Calculations on triclinic Ir₂Ni₆Mn in P1̄, #2 with DFT (r2SCAN) (remark: metallic, and in good metals electrons carry most of the heat) yield a bulk over shear modulus of 2.09, a longitudinal sound speed of 5.39 km/s, a transverse sound speed of 2.91 km/s, a mean sound speed of 3.25 km/s, a Debye temperature of 424 K and a minimum lattice thermal conductivity of 1.2 W/(m K). With DFT (r2SCAN), we obtain for hexagonal ZnCu₂Mg₃Y₃ in P6̄2m, #189 (remark: metallic, and in good metals electrons carry most of the heat) a bulk over shear modulus of 2.34, a longitudinal sound speed of 4.62 km/s, a transverse sound speed of 2.41 km/s, a mean sound speed of 2.70 km/s, a Debye temperature of 287 K and a minimum lattice thermal conductivity of 0.67 W/(m K). Calculations on Co9Ge4B2 in I-42m with DFT (r2SCAN) (remark: metallic, and in good metals electrons carry most of the heat) yield a bulk over shear modulus of 2.20, a longitudinal sound speed of 6.17 km/s, a transverse sound speed of 3.28 km/s, a mean sound speed of 3.66 km/s, a Debye temperature of 495 K and a minimum lattice thermal conductivity of 1.5 W/(m K). With r2SCAN+rVV10, we obtain for orthorhombic SnLa₂Te₅ in Pbam, #55 (remark: metallic, and in good metals electrons carry most of the heat) a bulk over shear modulus of 2.66, a longitudinal sound speed of 3.50 km/s, a transverse sound speed of 1.75 km/s, a mean sound speed of 1.96 km/s, a Debye temperature of 185 K and a minimum lattice thermal conductivity of 0.39 W/(m K). Calculations on monoclinic Pd₂OF₃ in Pm, #6 with DFT (r2SCAN) yield a bulk over shear modulus of 3.39, a longitudinal sound speed of 4.57 km/s, a transverse sound speed of 2.10 km/s, a mean sound speed of 2.37 km/s, a Debye temperature of 301 K and a minimum lattice thermal conductivity of 0.89 W/(m K). Calculations on monoclinic PtBa₆O₅ in C2/m, #12 with DFT (r2SCAN) yield a bulk over shear modulus of 2.33, a longitudinal sound speed of 3.92 km/s, a transverse sound speed of 2.05 km/s, a mean sound speed of 2.29 km/s, a Debye temperature of 240 K and a minimum lattice thermal conductivity of 0.55 W/(m K). With DFT (r2SCAN), we obtain for tetragonal AgPd₅Sc₄ in P4/mmm, #123 (remark: metallic, and in good metals electrons carry most of the heat) a bulk over shear modulus of 4.39, a longitudinal sound speed of 4.45 km/s, a transverse sound speed of 1.86 km/s, a mean sound speed of 2.10 km/s, a Debye temperature of 241 K and a minimum lattice thermal conductivity of 0.68 W/(m K). Calculations on hexagonal IrSc₆P₂ in P6̄2m, #189 with DFT (r2SCAN) (remark: metallic, and in good metals electrons carry most of the heat) yield a bulk over shear modulus of 2.15, a longitudinal sound speed of 5.63 km/s, a transverse sound speed of 3.02 km/s, a mean sound speed of 3.37 km/s, a Debye temperature of 373 K and a minimum lattice thermal conductivity of 0.90 W/(m K). Calculations on Heusler AlMnIr₂ in Fm3̄m, #225 with DFT (r2SCAN) (remark: metallic, and in good metals electrons carry most of the heat) yield a bulk over shear modulus of 2.14, a longitudinal sound speed of 5.22 km/s, a transverse sound speed of 2.80 km/s, a mean sound speed of 3.13 km/s, a Debye temperature of 389 K and a minimum lattice thermal conductivity of 1.1 W/(m K). With DFT (r2SCAN), we obtain for monoclinic Co₂Ca₂Si₂C in C2/m, #12 (remark: metallic, and in good metals electrons carry most of the heat) a bulk over shear modulus of 1.42, a longitudinal sound speed of 6.64 km/s, a transverse sound speed of 4.00 km/s, a mean sound speed of 4.42 km/s, a Debye temperature of 527 K and a minimum lattice thermal conductivity of 1.3 W/(m K). With DFT (r2SCAN), we obtain for monoclinic Zr₃Sr₂O₈ in C2/m, #12 a bulk over shear modulus of 2.36, a longitudinal sound speed of 6.14 km/s, a transverse sound speed of 3.20 km/s, a mean sound speed of 3.58 km/s, a Debye temperature of 428 K and a minimum lattice thermal conductivity of 1.1 W/(m K). With r2SCAN+rVV10, we obtain for triclinic (C₆H₄O₂)(C₆I₂F₄) in P1̄, #2 a bulk over shear modulus of 2.39, a longitudinal sound speed of 2.70 km/s, a transverse sound speed of 1.40 km/s, a mean sound speed of 1.56 km/s, a Debye temperature of 196 K and a minimum lattice thermal conductivity of 0.54 W/(m K). With r2SCAN+rVV10, we obtain for monoclinic C₉H₇ClN₂S₂ in P2₁, #4 a bulk over shear modulus of 2.37, a longitudinal sound speed of 3.20 km/s, a transverse sound speed of 1.66 km/s, a mean sound speed of 1.86 km/s, a Debye temperature of 243 K and a minimum lattice thermal conductivity of 0.70 W/(m K). Calculations on monoclinic Mo₂Nb₂C₃ in C2/m, #12 with DFT (r2SCAN) (remark: metallic, and in good metals electrons carry most of the heat) yield a bulk over shear modulus of 1.85, a longitudinal sound speed of 6.98 km/s, a transverse sound speed of 3.92 km/s, a mean sound speed of 4.36 km/s, a Debye temperature of 565 K and a minimum lattice thermal conductivity of 1.6 W/(m K). Calculations on tetragonal BiAuNb in I4/mmm, #139 with DFT (r2SCAN) (remark: metallic, and in good metals electrons carry most of the heat) yield a bulk over shear modulus of 3.16, a longitudinal sound speed of 3.12 km/s, a transverse sound speed of 1.47 km/s, a mean sound speed of 1.66 km/s, a Debye temperature of 176 K and a minimum lattice thermal conductivity of 0.43 W/(m K). Calculations on monoclinic ScSbS₃ in P2₁/m, #11 with r2SCAN+rVV10 yield a bulk over shear modulus of 1.87, a longitudinal sound speed of 4.07 km/s, a transverse sound speed of 2.27 km/s, a mean sound speed of 2.53 km/s, a Debye temperature of 264 K and a minimum lattice thermal conductivity of 0.59 W/(m K).